Simulation summary

At the r2SCAN level, tetragonal ordered In0.5Ga0.5Sn3 [P4/mmm] shows a reflectivity for light of wavelength 450 nm of 87 %, a reflectivity for light of wavelength 550 nm of 87 %, a reflectivity for light of wavelength 633 nm of 83 % and a reflectivity for light of wavelength 650 nm of 83 %.
According to r2SCAN, Ti3TcZn2 [P4/mmm] has a reflectivity for light of wavelength 450 nm of 53 %, a reflectivity for light of wavelength 550 nm of 55 %, a reflectivity for light of wavelength 633 nm of 52 % and a reflectivity for light of wavelength 650 nm of 51 %.